Computed values

Task: estimate the DFT-r2SCAN result for NaInP2O7 (P21/c).
Answer: number of electrons in occupied 2p states per O atom 5.0 and mean energy of the filled oxygen 2p states measured from the valence band edge -2.66 eV

Q: What does DFT-r2SCAN give for anti-bixbyite tricalcium dinitride (remark: without LO-TO splitting)?
A: The highest phonon wavenumber at q = 0 (without LO–TO splitting) is 478 cm^-1.

Q: What does DFT-r2SCAN give for Hf2Se3 (C2/c)?
A: The Fermi-level density of states g(EF) in the presence of SOC is 0.40 per eV per atom.

Task: estimate the DFT-r2SCAN result for Al on Si's site next to N on O's site in HfSiO4 (I41/amd) (remark: the host may rearrange around Al_Si–N_O(+2)).
Answer: transition level ε(2+/3+) measured from the VBM 1.20 eV and transition level ε(−/2+) measured from the VBM 1.32 eV

Task: estimate the r2SCAN with HSE06 band edges result for F on Te's site in Be5Te3Se2 (I-4m2) (site 4f at 0 0.5 0.64).
Answer: emission linewidth at 300 K for hole capture by the 0 charge state 0.47 eV

Task: estimate the DFT (LDA) result for a (11-20)-oriented surface of AgAl7 (R-3m) (5.7 Å film) (remark: doubtful: it includes the strain energy of another functional's geometry).
Answer: surface energy γ 1.10 J/m²

Task: estimate the r2SCAN+SOC result for electrons in Sr2Pt3O8 (C2/m) (remark: The undoped crystal's own electrons and holes change the coefficient by 10 μV/K or more up to 10¹⁸ per cm³ at 900 K, and the second set's often at heavier doping and lower temperature too. Those values hang on the gap, and on giving electrons and holes the same relaxation time. r2SCAN usually makes a gap too narrow. HSE06 gives these bands a gap of 2.90 eV).
Answer: thermopower at 300 K for a doping level of 1e+18 cm⁻³ -668 μV/K, thermopower at 300 K for a doping level of 1e+19 cm⁻³ -469 μV/K, thermopower at 300 K for a doping level of 1e+20 cm⁻³ -274 μV/K and thermopower at 300 K for a doping level of 1e+21 cm⁻³ -96 μV/K

Q: What does DFT-r2SCAN give for Ca5Ga2Sn (I4/mcm)?
A: The g(EF) is 0.53 per eV per atom.

Task: estimate the DFT-r2SCAN result for ferroelectric orthorhombic zirconium oxide.
Answer: energy released on reaction with ice 0.00 eV per molecule and first-step gravimetric water uptake from ice, relative to the starting solid 0.00 %

Task: estimate the DFT-r2SCAN result for ErAl3C3 (P63/mmc).
Answer: 11 component of the elastic stiffness tensor in Voigt notation 377 GPa, 12 component of the elastic stiffness tensor in Voigt notation 86.8 GPa, 13 component of the elastic stiffness tensor in Voigt notation 69.6 GPa, 33 component of the elastic stiffness tensor in Voigt notation 341 GPa and 44 component of the elastic stiffness tensor in Voigt notation 160 GPa

Q: What does r2SCAN+U give for MnSeO4 (Cmcm)?
A: The r.m.s. amplitude of vibration of oxygen parallel to the a axis at 298 K is 0.105 Å, the rms displacement of O along the b axis at 298 K is 0.108 Å and the O c-axis RMS displacement at 298 K is 0.105 Å.

Q: What does DFT-r2SCAN give for MgMn2B6 (Immm)?
A: The Mn 3d partial density of states at the Fermi level per eV per Mn atom is 0.78 and the B 2p partial density of states at the Fermi level per eV per B atom is 0.14.

Task: estimate the r2SCAN+rVV10 result for In2Se3-oct on MoO3 (remark: unreliable, as it has next to no gap).
Answer: interfacial binding energy (Eb) 8.41 meV/Å²

Task: estimate the DFT-r2SCAN result for Zr4CSe5 (C2/m).
Answer: product of resistivity and electron mean free path along the least favourable axis 73.5 ×10⁻¹⁶ Ω m²

Q: What does DFT-PBEsol give for MoW2O8 (Amm2)?
A: The electronic density of states near the Fermi level (within about 0.4 eV) is 0.302 states/eV per atom, the Voigt–Reuss–Hill shear modulus is 130.5 GPa, the VRH-averaged elastic modulus E is 337.0 GPa and the Hill-averaged Poisson ratio is 0.291.

Q: What does DFT-r2SCAN give for AuCu3-type UIr3?
A: The electronic density of states near the Fermi level (within about 0.2 eV) is 0.983 states/eV per atom, the average Fermi velocity is 2.620 10⁵ m/s, the Voigt–Reuss–Hill shear modulus is 134.3 GPa, the VRH-averaged elastic modulus E is 348.9 GPa, the elastic stiffness constant C11 is 455.8 GPa and the elastic stiffness constant C12 is 205.5 GPa.

Q: What does r2SCAN+rVV10 give for amorphous Si0.67B0.19Al0.14O1.84 (remark: a learned potential made the glass; the cells have voids)?
A: The cv (harmonic, 500 K) is 1.01 J/(g K) and the cv (harmonic, 600 K) is 1.08 J/(g K).

Q: What does DFT-r2SCAN give for Ca2Zn2In (Cmmm)?
A: The free-carrier plasma energy without interband screening is 5.48 eV, the minimum unscreened plasma energy over polarizations is 3.30 eV, the lowest plasmon energy ħω_pl is 11.58 eV, the −Re(ε)/Im(ε) at a wavelength of 633 nm is 1.1, the solar absorptance of an opaque sample is 30 % and the light transmittance τv of a 10 nm layer is 45 %.

Task: estimate the DFT-HSE06 result for trigonal GST225.
Answer: calculated band gap 0.00 eV
As measured, it has an optical gap of 0.5 eV (hexagonal).

Q: What does DFT-r2SCAN give for MgSn2 (R-3m)?
A: The L* is 86, the redness (a*) is -2, the CIELAB yellow-blue coordinate b* is 2 and the colour coordinate C* (CIELAB) is 3.

Q: What does DFT-r2SCAN give for YIrGa5 (P4/mmm)?
A: The cell volume per atom is 18.1 Å3/atom.

Task: estimate the PET-MAD-S 1.6 (machine-learned potential) result for BaInGa3 (I-4m2) (+3% biaxial strain in the (001) plane) (remark: without LO-TO splitting).
Answer: highest phonon wavenumber at q = 0 (without LO–TO splitting) 201 cm^-1

Q: What does DFT-HSE06 give for Va_Ge in GeAsSe (Pnna) (site 4c at 0.25 0 0.23) (remark: further charges may be stable)?
A: The zero-phonon line for electron capture in charge state 0 is 1.30 eV and the reorganization energy for electron capture by the q = 0 defect is 1.07 eV.

Task: estimate the PBEsol+SOC result for Ni2AuSn4 (R-3m).
Answer: energy below which phonons contribute half of the electrical resistivity at 77 K 11 meV

Task: estimate the r2SCAN+SOC result for electrons in ordered inverse spinel magnesium indate (P4122).
Answer: highest power factor normalised by the relaxation time at 600 K 5.6 ×10¹⁰ W/(m K² s) and highest power factor normalised by the relaxation time at 900 K 10 ×10¹⁰ W/(m K² s)

Task: estimate the r2SCAN+rVV10 result for BaTm2Se4 (Pnma) (at 600 K).
Answer: cubic anharmonic force as a percentage of the harmonic force at classical thermal displacements 26, percentage share of four-phonon interactions in the scattering of heat-conducting phonons 9 and percent of lattice heat conduction due to interband phonon tunneling 15

Task: estimate the DFT-r2SCAN result for MgZr2Rh (P4mm).
Answer: plasma energy 3.59 eV, vF,rms 4.99 ×10⁵ m/s, interconnect figure of merit ρλ 19.8 ×10⁻¹⁶ Ω m², plasma frequency along the direction where it is lowest 3.32 eV, largest principal plasma frequency 3.71 eV and resistivity × MFP along the best axis 18.2 ×10⁻¹⁶ Ω m²

Q: What does r2SCAN with HSE06 band edges give for Va_Ag in Ag3HfF7 (Cm) (site 4b at 0.01 0.21 0.6) (remark: further charges may be stable)?
A: The transition level ε(−/0) measured from the VBM is 1.97 eV and the transition level ε(−/0) measured down from the CBM is 1.53 eV.

Task: estimate the DFT-r2SCAN result for Ba3Sn5 (Cmcm).
Answer: free-carrier plasma energy without interband screening 2.09 eV, minimum unscreened plasma energy over polarizations 1.80 eV, lowest plasmon energy ħω_pl 10.81 eV, solar absorptance of an opaque sample 53 %, light transmittance τv of a 10 nm layer 23 % and width of the hyperbolic region 0.00 eV

Q: What does DFT-HSE06 give for Ga-site vanadium in Ag2Ga2SeS3 (C2)?
A: The transition level ε(0/+) measured from the VBM is 0.23 eV and the transition level ε(0/+) measured down from the CBM is 1.80 eV.

Q: What does r2SCAN+rVV10 give for a (0 1 0)-oriented surface of ScZr2Sb (Cmcm)?
A: The work function Φ is 2.89 eV.

Task: estimate the DFT-r2SCAN result for ScWSi (Pnma).
Answer: B0 162 GPa